First-principles data

We ran r²SCAN with HSE06 band edges on a Ge interstitial in bismuth orthogermanate (I-43d, cubic) and found that its triple acceptor level (-2/-3) above E_v is 4.02 eV, its triple acceptor level (-2/-3) below E_c is 0.94 eV and its transition level (-3/-4) above E_v is 4.27 eV.

We ran r²SCAN with HSE06 band edges on a Ga vacancy in BaCaGa4O8 (Imm2, orthorhombic) and found that its triple donor level (+3/+2) above E_v is 0.55 eV, its triple donor level (+3/+2) below E_c is 4.37 eV, its double donor level (+2/+1) above E_v is 1.20 eV, its double donor level (+2/+1) below E_c is 3.73 eV, its transition level (+1/-1) above E_v is 2.23 eV and its transition level (+1/-1) below E_c is 2.70 eV.

When Si-site B paired with N-site C in disilicon dinitride oxide (Cmc21, orthorhombic) is calculated with HSE06 (remark: B_Si–C_N(+2) has rearranged away from the named sites; the host may rearrange around B_Si–C_N(+2); B_Si–C_N can rearrange into a lower defect), the transition level (+2/0) above E_v is 1.04 eV and the transition level (+2/0) below E_c is 5.57 eV.

When a Ni vacancy in La2MgNiO6 (R-3, rhombohedral) is calculated with r²SCAN with HSE06 band edges (remark: further charges may be stable), the triple acceptor level (-2/-3) above E_v is 1.41 eV, the triple acceptor level (-2/-3) below E_c is 1.26 eV, the transition level (-3/-4) above E_v is 1.56 eV and the transition level (-3/-4) below E_c is 1.11 eV.

We ran PBE0 on Hf-site Y paired with the F interstitial in monoclinic hafnium(IV) oxide (P21/c, monoclinic) (remark: Y_Hf–F_i(0) can rearrange into a lower defect; the host may rearrange around Y_Hf–F_i(0); the host may rearrange around Y_Hf–F_i(-1); Y_Hf–F_i can rearrange into a lower defect) and found that its acceptor level (0/-1) above E_v is 1.15 eV.

We ran r²SCAN+rVV10 with HSE06 band edges on Na on In's site in zinc-blende InP (F-43m) (remark: further charges may be stable) and found that its double acceptor level (-1/-2) above E_v is 0.74 eV and its double acceptor level (-1/-2) below E_c is 0.68 eV.

We ran r²SCAN+rVV10 with HSE06 band edges on S-site As in triclinic niobium trisulphide (2i Wyckoff site with reduced coordinates (0.04, 0.13, 0.84)) and found that its donor level (+1/0) above E_v is 0.58 eV, its donor level (+1/0) below E_c is 0.51 eV, its acceptor level (0/-1) above E_v is 0.98 eV and its acceptor level (0/-1) below E_c is 0.12 eV.

When Al on Ti's site in Ba2TiSi2O8 (P4bm) is calculated with HSE06, the acceptor level (0/-1) above E_v is 2.42 eV and the acceptor level (0/-1) below E_c is 3.43 eV.

We ran HSE06 on F on O's site in α-quartz SiO2 (P3221) and found that its transition level (+1/-1) above E_v is 5.19 eV and its transition level (+1/-1) below E_c is 2.62 eV.

When the H interstitial in RhPSe (P213, cubic) is calculated with r²SCAN with HSE06 band edges, the transition level (+1/-1) above E_v is 1.25 eV and the transition level (+1/-1) below E_c is 0.60 eV.

We ran HSE06 on Al-site C paired with Al-site La in alpha-aluminum(III) oxide (R-3c, rhombohedral) (remark: C_Al–La_Al(-3) has rearranged away from the named sites; C_Al–La_Al(-4) has rearranged away from the named sites; the host may rearrange around C_Al–La_Al(-4); C_Al–La_Al(-4) may not be converged) and found that its transition level (-3/-4) above E_v is 6.49 eV and its transition level (-3/-4) below E_c is 1.62 eV.

We ran r²SCAN+rVV10 with HSE06 band edges on a Cd-on-In antisite defect in CdIn4As4Se (R3m, rhombohedral) (Wyckoff position 3a (0, 0, 0.6)) and found that its acceptor level (0/-1) above E_v is 0.04 eV and its acceptor level (0/-1) below E_c is 0.39 eV.

When a Mg-on-Pt antisite defect in Sr3MgPtO6 (R-3c, rhombohedral) is calculated with HSE06 (remark: further charges may be stable), the acceptor level (0/-1) above E_v is 0.79 eV, the acceptor level (0/-1) below E_c is 3.70 eV, the double acceptor level (-1/-2) above E_v is 0.87 eV and the double acceptor level (-1/-2) below E_c is 3.62 eV.

When Bi-site C in Sr2MgBiSb (Cmc21, orthorhombic) is calculated with HSE06 (remark: further charges may be stable), the acceptor level (0/-1) above E_v is 0.40 eV and the acceptor level (0/-1) below E_c is 0.78 eV.

When the H interstitial paired with the N interstitial in 4H-carborundum (P63mc, hexagonal) is calculated with HSE06, the donor level (+1/0) above E_v is 0.62 eV and the donor level (+1/0) below E_c is 2.52 eV.

When a Se vacancy in Er2MgSe4 (Fd-3m, cubic) is calculated with r²SCAN+rVV10 with HSE06 band edges (remark: further charges may be stable; 4f levels left out), the double donor level (+2/+1) above E_v is 1.87 eV, the double donor level (+2/+1) below E_c is 0.32 eV, the donor level (+1/0) above E_v is 1.89 eV and the donor level (+1/0) below E_c is 0.29 eV.